Simulation summary

DFT-PBEsol predicts that neutral antisite sulfur on the silver sublattice (SAg) in CuAgPS₄ (I-4) (35-atom cell, from the pure elements) has a formation enthalpy of 1.28 eV.

DFT-r2SCAN gives a neutral zinc interstitial (Znᵢ) in Zn₃Cd₄S₄Se₃ (R3m) (42-atom cell, from the pure elements) a formation enthalpy of 2.53 eV.